According to SCAN, CuIr2Mg6 (P-3m1) has a cell volume V of 144.9 Å³ and a number of atoms in the cell of 9. At the PBEsol level, BiAlCdTe (R3m) shows a cell volume V (hexagonal axes, 12 atoms) of 393.5 Å³. According to r2SCAN, Sn3InAu3 (R-3) has a cell volume V (hexagonal axes, Z = 6) of 1050 Å³. According to r2SCAN-L, SnY3C (Pm-3m) has a cell volume V (5 atoms) of 115.9 Å³ and a volume per atom of 23.17 Å³. According to r2SCAN, Rh3SrSi7 (R-3c) has a cell volume V (hexagonal axes, Z = 6) of 1023 Å³. According to PBE+U, V2In3O9 (P21) has a cell volume V (Z = 2) of 355.9 Å³. At the r2SCAN level, SnTiY (P4/nmm) shows a cell volume V (6 atoms) of 145.1 Å³. According to SG4, HfNb2Ga4 (Immm) has a cell volume V of 231.0 Å³ and a number of formula units Z of 2.